DFT results

Q: What does r2SCAN give for orthorhombic calcium metatantalate?
A: The mean linear CTE at 300 K is 8.1 ppm/°C, the mean CLTE, 300 K to 1000 K is 9.4 ppm/°C, the direction-averaged linear thermal expansivity at 300 K from a full quasi-harmonic calculation is 8.5 ppm/°C, the Gruneisen constant at 300 K is 1.30, the thermal pressure slope α_V·K_T at 300 K is 3.3 MPa/K and the ΔV_ZP/V_static is 0.68 % of volume.

Q: What does r2SCAN give for LaFeGe3 (I4mm)?
A: The mean linear CTE at 300 K is 13.9 ppm/°C, the mean CLTE, 300 K to 1000 K is 14.4 ppm/°C, the direction-averaged linear thermal expansivity at 300 K from a full quasi-harmonic calculation is 14.9 ppm/°C, the thermal expansivity due to electrons is 0.1 ppm/°C, the Gruneisen constant at 300 K is 1.64 and the thermal pressure slope α_V·K_T at 300 K is 3.4 MPa/K.

Q: What does r2SCAN give for hexagonal perovskite Ba5Ta4O15?
A: The mean linear CTE at 300 K is 10.8 ppm/°C, the mean CLTE, 300 K to 1000 K is 11.7 ppm/°C, the direction-averaged linear thermal expansivity at 300 K from a full quasi-harmonic calculation is 11.6 ppm/°C, the Gruneisen constant at 300 K is 1.72, the thermal pressure slope α_V·K_T at 300 K is 4.0 MPa/K and the ΔV_ZP/V_static is 0.57 % of volume.

Task: estimate the r2SCAN result for BaAu2O4 (I41/a).
Answer: mean linear CTE at 300 K 7.9 ppm/°C, mean CLTE, 300 K to 1000 K 8.9 ppm/°C, direction-averaged linear thermal expansivity at 300 K from a full quasi-harmonic calculation 8.2 ppm/°C, Gruneisen constant at 300 K 1.06, thermal pressure slope α_V·K_T at 300 K 2.3 MPa/K and ΔV_ZP/V_static 0.56 % of volume

Q: What does r2SCAN give for B2 nickel monoaluminide (Pm-3m)?
A: The mean linear CTE at 300 K is 11.4 ppm/°C, the mean CLTE, 300 K to 1000 K is 12.4 ppm/°C, the direction-averaged linear thermal expansivity at 300 K from a full quasi-harmonic calculation is 12.0 ppm/°C, the thermal expansivity due to electrons is 0.1 ppm/°C, the Gruneisen constant at 300 K is 1.86 and the thermal pressure slope α_V·K_T at 300 K is 5.9 MPa/K.
In experiments on it, the linear thermal expansion coefficient is 15.1 10⁻⁶/K (B2 (CsCl type)).

Task: estimate the r2SCAN result for cobalt monoboride (Pnma).
Answer: mean linear CTE at 300 K 7.5 ppm/°C, mean CLTE, 300 K to 1000 K 9.4 ppm/°C, direction-averaged linear thermal expansivity at 300 K from a full quasi-harmonic calculation 7.8 ppm/°C, thermal expansivity due to electrons 0.1 ppm/°C, Gruneisen constant at 300 K 1.79 and thermal pressure slope α_V·K_T at 300 K 7.0 MPa/K

Task: estimate the r2SCAN result for magnesium pyrosulfate (P-1).
Answer: mean linear CTE at 300 K 8.8 ppm/°C, mean CLTE, 300 K to 1000 K 10.7 ppm/°C, direction-averaged linear thermal expansivity at 300 K from a full quasi-harmonic calculation 8.9 ppm/°C, Gruneisen constant at 300 K 0.50, thermal pressure slope α_V·K_T at 300 K 0.96 MPa/K and ΔV_ZP/V_static 1.07 % of volume

Task: estimate the r2SCAN result for delafossite silver aluminate (R-3m).
Answer: mean linear CTE at 300 K 7.2 ppm/°C, mean CLTE, 300 K to 1000 K 8.9 ppm/°C, direction-averaged linear thermal expansivity at 300 K from a full quasi-harmonic calculation 7.4 ppm/°C, Gruneisen constant at 300 K 1.31, thermal pressure slope α_V·K_T at 300 K 3.6 MPa/K and ΔV_ZP/V_static 0.83 % of volume

Q: What does r2SCAN give for Y4C3 (I-43d)?
A: The mean linear CTE at 300 K is 9.6 ppm/°C, the mean CLTE, 300 K to 1000 K is 10.3 ppm/°C, the direction-averaged linear thermal expansivity at 300 K from a full quasi-harmonic calculation is 10.3 ppm/°C, the Gruneisen constant at 300 K is 1.15, the thermal pressure slope α_V·K_T at 300 K is 2.3 MPa/K and the ΔV_ZP/V_static is 0.44 % of volume.

Task: estimate the r2SCAN result for Heusler Co2FeSi.
Answer: mean linear CTE at 300 K 8.1 ppm/°C, mean CLTE, 300 K to 1000 K 8.8 ppm/°C, direction-averaged linear thermal expansivity at 300 K from a full quasi-harmonic calculation 8.4 ppm/°C, thermal expansivity due to electrons -0.1 ppm/°C, Gruneisen constant at 300 K 1.61 and thermal pressure slope α_V·K_T at 300 K 5.4 MPa/K

Q: What does r2SCAN give for type-II clathrate germanium (Fd-3m)?
A: The mean linear CTE at 300 K is 6.5 ppm/°C, the mean CLTE, 300 K to 1000 K is 7.0 ppm/°C, the direction-averaged linear thermal expansivity at 300 K from a full quasi-harmonic calculation is 6.7 ppm/°C, the Gruneisen constant at 300 K is 0.81, the thermal pressure slope α_V·K_T at 300 K is 1.2 MPa/K and the ΔV_ZP/V_static is 0.37 % of volume.
As measured, Ge (diamond, Fd-3m) has a linear thermal expansion coefficient of 5.57 10⁻⁶/K and a Grüneisen parameter of 0.77.

Task: estimate the r2SCAN result for Gd3ScO6 (R-3).
Answer: mean linear CTE at 300 K 6.8 ppm/°C, mean CLTE, 300 K to 1000 K 7.9 ppm/°C, direction-averaged linear thermal expansivity at 300 K from a full quasi-harmonic calculation 7.0 ppm/°C, Gruneisen constant at 300 K 1.29, thermal pressure slope α_V·K_T at 300 K 3.0 MPa/K and ΔV_ZP/V_static 0.60 % of volume